Calculated properties

formula	space group	method	result
Sc₆CuIn₂	P6̄2m	r2SCAN	distance between the nearest scandium and copper atoms 2.67 Å; distance between the nearest scandium and indium atoms 3.06 Å
C₁₆H₁₂F₂N₂O	P1̄	r²SCAN+rVV10	distance between the nearest carbon and hydrogen atoms 1.08 Å; distance between the nearest carbon and nitrogen atoms 1.31 Å; distance between the nearest carbon and oxygen atoms 1.35 Å; nearest-neighbour spacing d(C–C) 1.37 Å; distance between the nearest carbon and fluorine atoms 1.37 Å
NiPd₂AuAl₄	R3̄m	r2SCAN	distance between the nearest palladium and aluminum atoms 2.51 Å; distance between the nearest nickel and aluminum atoms 2.52 Å; distance between the nearest gold and aluminum atoms 2.68 Å
Na₃Ce₂TiSe₆	C2/m	r²SCAN+rVV10	distance between the nearest titanium and selenium atoms 2.65 Å; distance between the nearest sodium and selenium atoms 2.93 Å; distance between the nearest cerium and selenium atoms 2.94 Å
CoF₂·2H₂O	P1̄	r²SCAN+U+rVV10	distance between the nearest oxygen and hydrogen atoms 0.98 Å; distance between the nearest hydrogen and fluorine atoms 1.68 Å; distance between the nearest cobalt and oxygen atoms 2.03 Å
LiGd2Ru	Fm-3m	r2SCAN	distance between the nearest gadolinium and ruthenium atoms 3.03 Å; distance between the nearest lithium and gadolinium atoms 3.03 Å
double perovskite La₂CoTiO₆	-	r²SCAN+U	distance between the nearest titanium and oxygen atoms 1.96 Å; distance between the nearest cobalt and oxygen atoms 2.09 Å; distance between the nearest lanthanum and oxygen atoms 2.40 Å
La₂RuGa₂	C2/m	r2SCAN	distance between the nearest ruthenium and gallium atoms 2.54 Å; distance between the nearest lanthanum and ruthenium atoms 2.95 Å; distance between the nearest lanthanum and gallium atoms 3.09 Å
La₂Ag₃Ga	Imm2	r2SCAN	distance between the nearest silver and gallium atoms 2.57 Å; nearest-neighbour spacing d(Ag–Ag) 2.70 Å; distance between the nearest lanthanum and silver atoms 3.26 Å
W6Co6C	Fd-3m	r2SCAN	distance between the nearest tungsten and carbon atoms 2.15 Å; nearest-neighbour spacing d(Co–Co) 2.34 Å
Sr₆Au₃P	P2₁/c	r2SCAN	distance between the nearest strontium and phosphorus atoms 2.96 Å; distance between the nearest strontium and gold atoms 3.08 Å
Sr2CaPt7B2	R-3m	r2SCAN	distance between the nearest platinum and boron atoms 2.16 Å; nearest-neighbour spacing d(Pt–Pt) 2.75 Å; distance between the nearest calcium and platinum atoms 3.15 Å; distance between the nearest strontium and platinum atoms 3.25 Å
ZrRh4Pt7	P-1	r2SCAN	nearest-neighbour spacing d(Rh–Rh) 2.70 Å; distance between the nearest rhodium and platinum atoms 2.72 Å; nearest-neighbour spacing d(Pt–Pt) 2.73 Å; distance between the nearest zirconium and platinum atoms 2.77 Å
CrTiGeO₆	P4₂nm	r²SCAN+U	distance between the nearest germanium and oxygen atoms 1.89 Å; distance between the nearest chromium and oxygen atoms 1.90 Å; distance between the nearest titanium and oxygen atoms 1.91 Å
Ag₂AmBr₈	C2/m	r²SCAN+rVV10	nearest-neighbour spacing d(Br–Br) 2.36 Å; distance between the nearest silver and bromine atoms 2.59 Å; distance between the nearest americium and bromine atoms 2.76 Å
Sr₂CaYS₄	P2/m	r2SCAN	distance between the nearest yttrium and sulfur atoms 2.80 Å; distance between the nearest calcium and sulfur atoms 2.85 Å; distance between the nearest strontium and sulfur atoms 2.96 Å
MgTi3V5O16	P1	r2SCAN	distance between the nearest vanadium and oxygen atoms 1.77 Å; distance between the nearest titanium and oxygen atoms 1.82 Å; distance between the nearest magnesium and oxygen atoms 1.95 Å
AgCuBr₆	P1̄	r²SCAN+rVV10	nearest-neighbour spacing d(Br–Br) 2.30 Å; distance between the nearest copper and bromine atoms 2.40 Å; distance between the nearest silver and bromine atoms 2.57 Å
Tl₂Ag₂PuTe₄	C2/m	r²SCAN+rVV10	distance between the nearest silver and tellurium atoms 2.79 Å; distance between the nearest plutonium and tellurium atoms 3.08 Å; distance between the nearest thallium and tellurium atoms 3.42 Å
FeRh₃Al₂	P4/mmm	r2SCAN	distance between the nearest rhodium and aluminum atoms 2.57 Å; distance between the nearest iron and rhodium atoms 2.60 Å
InAsS₄	I4̄	r²SCAN+rVV10	distance between the nearest arsenic and sulfur atoms 2.18 Å; distance between the nearest indium and sulfur atoms 2.49 Å
Mg₃Rh₂Pt	P4/mmm	r2SCAN	distance between the nearest magnesium and rhodium atoms 2.66 Å; distance between the nearest magnesium and platinum atoms 2.72 Å
Ca₂Pd₂Au	C2/c	r2SCAN	nearest-neighbour spacing d(Pd–Pd) 2.68 Å; distance between the nearest palladium and gold atoms 2.73 Å; distance between the nearest calcium and palladium atoms 2.95 Å
Ca₆Pb₂NH	Fm3̄m	r2SCAN	distance between the nearest calcium and nitrogen atoms 2.37 Å; distance between the nearest calcium and hydrogen atoms 2.57 Å; distance between the nearest calcium and lead atoms 3.49 Å